crystal & symmetry & system & method & remark & substitution energy [eV] \\
\hline
stannite CdCu2S4Sn & I-42m & Co-for-Cu substitution, 1 out of 8 & N12 & doubtful: it includes the strain energy of another functional's geometry & 1.01 \\
2H-WTe2 & P63/mmc & As substituting for W, 1 in 8 & MACE-MPA-0 (machine-learned potential) & doubtful: it includes the strain energy of another functional's geometry & 1.81 \\
NiAs-type ScTe & P6_3/mmc & Sn-for-Sc substitution, 1 out of 24 & HSE & - & 3.06 \\
triclinic AuCuSn2 & P-1 & As-for-Sn substitution (site 3 of 3), 1 out of 12 & r²SCAN & - & 0.44 \\